Computed values

r2SCAN run on Ca6In5Sn [Cmmm, #65] finished: real part of the dielectric function at 633 nm = -11, dielectric loss factor ε″ at 633 nm wavelength = 11